Computed values

Within DD-RSH-CAM, substitutional Ga on the Ge site (Ga(Ge)) in Ge8Se7S (P-1, No. 2) (Wyckoff position 2i (0.35, 0.46, 0.12)) (remark: further charges may be stable) is found to have a transition level ε(1-/1+) measured from the VBM of 0.50 eV and a transition level ε(1-/1+) measured down from the CBM of 0.91 eV.
Within r2SCAN, AgMgSn2Se4 (P2/m) is found to have an ε″ (interband, 3 eV) of 13 and an ε″ (interband, 5 eV) of 8.7.
Within r2SCAN, sodium beryllate (P21/c, No. 14) is found to have a formation energy relative to the convex hull of 0.0 meV/atom, a cohesive energy (E_coh) of 4.40 eV atom⁻¹ and a mass per unit volume of 2.48 g cm⁻³.
Within r²SCAN+rVV10, CaY2Se4 (P2/m, No. 10) is found to have an elastic tensor component C11 of 102 GPa, an elastic tensor component C12 of 24.2 GPa, an elastic tensor component C13 of 29.4 GPa, an elastic tensor component C22 of 102 GPa, an elastic tensor component C23 of 24.2 GPa and an elastic tensor component C33 of 68.7 GPa.
Within r2SCAN, Th2NbB6C3 (P6/mmm, No. 191) is found to have an E_form of -0.61 eV atom⁻¹.
W60Zr26Ta14 metallic glass was studied in r2SCAN (remark: a learned potential made the glass), where its mass density ρm equals 14.375 g cm⁻³, its mean coordination number (MCN) equals 12.693, its average bond length equals 2.985 Å and its E_form equals 0.269 eV atom⁻¹.
Ca2VN3 (C2/c, No. 15) was studied in r²SCAN + spin-orbit coupling, where its electrical conductivity per relaxation time σ/τ of the undoped material in its most conductive direction at 900 K equals 0.00010 ×10¹⁸ per Ω m s, its undoped electrical conductivity over relaxation time along the second principal axis at 900 K equals 3.2e-05 ×10¹⁸ per Ω m s and its intrinsic conductivity per relaxation time σ/τ at 900 K along the least conductive axis equals 1.9e-05 ×10¹⁸ per Ω m s.
Within r2SCAN, KNa2CuH4 (I-4, No. 82) is found to have an E_form of -0.15 eV atom⁻¹.
KSrVF6 (P-31c, No. 163) was studied in r²SCAN+U, where its formation energy relative to the convex hull equals 70 meV/atom and its mass per unit volume equals 3.12 g cm⁻³.
Within r²SCAN+rVV10, a Pm-3m LuMg (110)/P63mc zinc oxide (11-20) stack (remark: this method failed a lab check: work of separation) is found to have a W_sep of 3.40 J m⁻².
Within r²SCAN and r²SCAN+rVV10, BaLa2Ge2S8 (Cc, No. 9) is found to have an index of refraction (polarization at polar angle 68° from z, azimuth 0° from x) of 2.262, a refractive index for polarisation parallel to the b-axis of 2.280 and an index of refraction (polarization at polar angle 22° from z, azimuth 180° from x) of 2.326.
Within r2SCAN, YbCo6Ge6 (P6/mmm, No. 191) is found to have a 5d orbital population per Yb atom (occupied states) of 2.5, an Yb 5d-band center vs. EF (occupied states) of -4.99 eV, a 4f orbital population per Yb atom (occupied states) of 13.7, an Yb 4f-band center vs. EF (occupied states) of -0.36 eV, a 3d orbital population per Co atom (occupied states) of 7.9 and a Co 3d-band center vs. EF (occupied states) of -2.27 eV.
Within r2SCAN, CuAgZnGa (F-43m, No. 216) is found to have a reflectivity at 450 nm of 69 %, a reflectivity at 550 nm of 69 %, a reflectivity at 633 nm of 69 % and a reflectivity at 650 nm of 69 %.
Within r²SCAN+rVV10, Ac3SnSe2 (P-3m1, No. 164) is found to have a CIELAB a* − b* of -1.2.
Within r²SCAN+U, the (10-11) surface plane of BaFe4O7 (P63/m, No. 176) (outermost layer O, subsurface O and Fe) is found to have a calculated surface band gap of 1.78 eV.
Within r2SCAN, Sr2MgZn (P4/mmm) is found to have a hyperbolic spectral bandwidth Δ(ħω) of 0.00 eV and an average interband dielectric loss factor ε″ over the 800–2500 nm band of 25.
Within r2SCAN, Sc2MgIr5B2 (P4/mbm, No. 127) is found to have a calculated energy gap including spin-orbit interaction of 0.00 eV.
Within r2SCAN, Ru3Co2Al5 (P2/m, No. 10) is found to have a mass per unit volume of 7.357 g cm⁻³, a mean nearest-neighbour (NN) spacing of 2.505 Å, a unit cell dimension a of 6.534 Å, a b-axis length of 2.937 Å, a lattice constant c of 6.539 Å and an angle between the a and c axes of the conventional cell of 90.02 °.
Within r²SCAN+rVV10 with HSE06 band edges, P213 zirconium oxysulfide (110) with an Ia-3 thulium oxide (110) overlayer (remark: 4f levels left out) is found to have a valence band discontinuity ΔEv (positive if higher in Tm2O3) of -1.25 eV and a conduction band discontinuity ΔEc (positive if higher in Tm2O3) of 0.912 eV.
CsInF3 (R-3, No. 148) was studied in r2SCAN, where its mass per unit volume equals 4.893 g cm⁻³, its mean nearest-neighbour (NN) spacing equals 2.361 Å, its unit cell dimension a equals 6.656 Å, its lattice constant c equals 16.17 Å and its average distance between Cs and its 6 nearest neighbours equals 3.241 Å.
iron tribromide (R-3, No. 148) was studied in rVV10, where its average volume per atom equals 27.1 Å3/atom.
Within r2SCAN, the (001) surface plane of Pd6Zn7 (Immm, No. 71) is found to have a work function of 3.34 eV.
TiCr2Si6 (C222, No. 21) was studied in r2SCAN, where its Ti local moment equals 0.22 Bohr magnetons and its Cr local moment equals 0.89 Bohr magnetons.
Within rVV10, Hf3S5Te (P31m) is found to have an average electron effective mass of 0.59 mₑ.